Calculated properties

YSnF7 (P21); r2SCAN+rVV10; unit cell volume: 260.3 Å³; number of atoms in the cell: 18
HgMnWBr7 (C2); r2SCAN+U+rVV10; unit cell volume: 1209 Å³; number of atoms in the cell: 40; volume per atom: 30.23 Å³
Pb2Mn7O9 (Immm); r2SCAN+U; unit cell volume (36 atoms): 462.6 Å³
B3Al2P5 (R3m); DFT-PBE; unit cell volume (hexagonal axes): 455.4 Å³; number of atoms in the cell: 30
Si2GeO6 (C2); DFT-PBEsol; unit cell volume (18 atoms): 235.2 Å³
Sr3Hf2SnO9 (P4/mmm); DFT-r2SCAN; unit cell volume: 205.7 Å³; number of atoms in the cell: 15
Mo6C5 (C2/m); SevenNet-l3i5 (machine-learned potential); unit cell volume: 248.2 Å³; number of formula units Z: 2; volume per atom: 11.28 Å³
hcp Al (P6_3/mmc); DFT-r2SCAN (remark: doubtful: the k-mesh, or the interpolation on it, may be too coarse); unit cell volume: 31.91 Å³; number of atoms in the cell: 2; volume per atom: 15.95 Å³
MoCoP (Pnma); SevenNet-l3i5 (machine-learned potential); unit cell volume: 146.5 Å³; number of atoms in the cell: 12
CaP15 (P-1); r2SCAN+rVV10; unit cell volume: 654.7 Å³; number of formula units Z: 2
Sc3AlO (Pm-3m); DFT-r2SCAN; unit cell volume: 83.50 Å³; number of atoms in the cell: 5
Lu2(CN2)3 (C2/m); rev-vdW-DF2; unit cell volume (Z = 2): 336.6 Å³